Simulation summary

With MS-B86bl, we obtain for WNbCSn (P-6m2) a V/N of 15.2 A^3/atom.
With r2SCAN+D3(BJ), we obtain for In5GaSe3S3 (P3m1) (+1.5% biaxial strain in the (0001) plane) an energy difference ΔE with respect to the unstrained lattice of 3.592 meV/atom and an average in-plane stress (σxx + σyy)/2 (tensile > 0) of 1.383 GPa.
With r2SCAN+rVV10, we obtain for K2ErSbTe4 (P2/m) a V/N of 34.7 A^3/atom.
With PBEsol, we obtain for Sr2TiZrO6 (C2/m) a G_VRH of 65.34 GPa, an aggregate Young's modulus Y (VRH) of 173.8 GPa, a polycrystalline Poisson's ratio ν (Hill average) of 0.330, a longitudinal wave speed cL in a polycrystal of 6.929 km/s and a transverse elastic wave velocity in the polycrystal of 3.493 km/s.
With r2SCAN, we obtain for NiIrCu2 (C2/m) (remark: metallic, and in good metals electrons carry most of the heat) a B/G ratio of 2.71, a speed of sound (longitudinal) of 5.09 km/s, a transverse sound velocity of 2.53 km/s, a Debye sound velocity vD of 2.84 km/s, a Debye temperature (ΘD) of 369 K and a minimum lattice thermal conductivity of 1.1 W/(m K).
Calculations on Tl2AgSb (Amm2) with RPA@r2SCAN (remark: doubtful: it includes the strain energy of another functional's geometry) yield a formation energy from the elements of 0.12 eV atom⁻¹.
With r2SCAN+rVV10, we obtain for AuSeO3 (P-1) a V/N of 15.2 A^3/atom.
Calculations on Rb3LaAc2S6 (C2/m) with r2SCAN+rVV10 yield an E_above_hull of 3 meV/atom, an atomisation energy per atom of 4.92 eV atom⁻¹, a mass density of 4.54 g/cm³ and a ΔHf (incl. SOC) of -2.182 eV atom⁻¹.
Calculations on WP4O12 (C2/m) with r2SCAN+U yield a mean Bader atomic volume of tungsten of 11.4 Å3, a mean Bader atomic volume of phosphorus of 3.0 Å3 and a mean Bader atomic volume of oxygen of 16.9 Å3.
With r2SCAN+rVV10, we obtain for C6H8N2O2S (P-1) a number of electrons in occupied 2p states per N atom of 3.3, a normalized first moment of the occupied N 2p projected density of states about the VBM of -6.02 eV, a number of electrons in occupied 3p states per S atom of 4.0 and a normalized first moment of the occupied S 3p projected density of states about the VBM of -3.17 eV.
With r2SCAN+rVV10, we obtain for Cu2CdGeTeSe3 (Cm) (at 300 K) a phonon frequency below which 50% of the heat is carried of 27 1/cm and a phonon frequency below which 90% of the heat is carried of 71 1/cm.
With r2SCAN, we obtain for RhIrPd2 (R3m) a lightness (L*) of 88, an a* coordinate in CIELAB color space of 0.00, a CIELAB b* of 3 and a CIE 1976 a,b chroma of 3.
With r2SCAN+rVV10, we obtain for Fr2HgCl2F2 (I4/mmm) an average Fr Bader charge of 0.90 e, an average Hg Bader charge of 1.08 e, an average Cl Bader charge of -0.64 e and an average F Bader charge of -0.80 e.
Calculations on Tl2MgVCl6 (P21/c) with r2SCAN+U yield a mean Bader atomic volume of thallium of 30.0 Å3, a mean Bader atomic volume of magnesium of 5.5 Å3, a mean Bader atomic volume of vanadium of 11.4 Å3 and a mean Bader atomic volume of chlorine of 28.1 Å3.
Calculations on HfTiNi4 (F-43m) with r2SCAN yield a Hf 5d projected DOS at the Fermi level (states/eV per Hf atom) of 0.63, a Ti 3d projected DOS at the Fermi level (states/eV per Ti atom) of 1.39 and a Ni 3d projected DOS at the Fermi level (states/eV per Ni atom) of 0.57.
Calculations on Na3LiCrSbO6 (C2) with r2SCAN+U shifted to the HSE06 gap yield a direct optical absorption onset E_onset at 1 μm⁻¹ of 5.06 eV, a calculated energy difference ΔE (absorption onset minus band gap) of 0.60 eV, a direct optical absorption onset E_onset at 10 μm⁻¹ of 6.19 eV, an α at 589 nm (direct transitions only) of 0.00 per μm and a limiting efficiency of a 0.5-micrometre-thick solar cell based on the direct absorption spectrum of 0.0 %.
With r2SCAN, we obtain for CaAu4Al2 (I4/mmm) a ρλ along the worst axis of 18.7 ×10⁻¹⁶ Ω m².
Calculations on a bismuth dopant on a niobium site (Bi_Nb) in cubic double perovskite Sr2AlNbO6 (1 in 4) with HSE06 (remark: doubtful: it includes the strain energy of another functional's geometry) yield a ΔE_sub of 8.55 eV.
With PBEsol, we obtain for Co2Se3 (R-3) a mass density of 7.335 g/cm³, a mean NN distance of 2.344 Å, a lattice parameter a of 6.091 Å, a lattice parameter c of 15.00 Å and an average nearest-neighbor distance at the 6-coordinate Co site of 2.371 Å.
With WC, we obtain for NaAg2InCl6 (R3) (-1.5% biaxial strain in the (0001) plane) an energy difference ΔE with respect to the unstrained lattice of 1.602 meV/atom and an average in-plane stress (σxx + σyy)/2 (tensile > 0) of -0.700 GPa.
Calculations on Pb2MgSnTe4 (R3m) (-2% biaxial strain in the (11-20) plane) with r2SCAN yield an energy difference ΔE with respect to the unstrained lattice of 6.750 meV/atom and an average in-plane stress (σxx + σyy)/2 (tensile > 0) of -1.730 GPa.
Calculations on AuSn2P (R3m) with r2SCAN yield a V/N of 22.4 A^3/atom.
With HSE06, we obtain for SnHg3Se4 (I-42m) a calculated band gap of 0.74 eV.
With r2SCAN+rVV10, we obtain for BSeF (P3m1) (at 600 K) a median MFP of heat-carrying phonons of 35 nm, a median group velocity of heat-carrying phonons of 4.0 km/s and a median lifetime of the phonons responsible for heat conduction of 8.8 ps.
With r2SCAN, we obtain for a complex of a substitutional tin atom and a substitutional tin atom (Sn_Ge–Sn_Ge) in Ge a binding energy Eb (Sn_Ge^0 + Sn_Ge^0 ⇌ (Sn_Ge-Sn_Ge)^0, > 0 is attractive) of -0.11 eV.
With r2SCAN, we obtain for an yttrium dopant on a calcium site (Y_Ca) in SrCaGe (P4/nmm) (1 in 8) a lattice parameter a of 4.945 Å, a lattice parameter c of 7.755 Å, an avg. dopant–NN distance (4 neighbors) of 2.953 Å and an atomic volume change ΔΩ/Ω0 of 0.031 %.
With PBEsol, we obtain for a L21 TaCo2Ga(110) slab (8.3 Å film) a calculated band gap of 0.00 eV.
With r2SCAN, we obtain for Y2Ge3 (P4/mbm) a mean Bader atomic volume of yttrium of 16.4 Å3 and a mean Bader atomic volume of germanium of 25.5 Å3.
With r2SCAN+rVV10, we obtain for perovskite CaSnO3(100) on top of antifluorite Na2O(110) a work of separation of 1.88 J m-2, a smallest cross-interface atomic separation of 2.09 Å and a dipole-induced potential shift at the interface of 2.49 eV.
With r2SCAN+U+rVV10, we obtain for RbNa2MnI6 (P1) a magnitude of the Mn quadrupole coupling constant of 9.75 MHz and a highest ν_NQR(Mn) of 2.67 MHz.
Calculations on SrAgZn2 (Pmn21) with r2SCAN yield an average Sr Bader charge of 1.36 e, an average Ag Bader charge of -0.72 e and an average Zn Bader charge of -0.32 e.
With HSE06, we obtain for CsRb3Cd2Pb2 (Pm) an average distance between Cs and its 15 nearest neighbours of 4.291 Å and an average distance between Rb and its 15 nearest neighbours of 4.291 Å.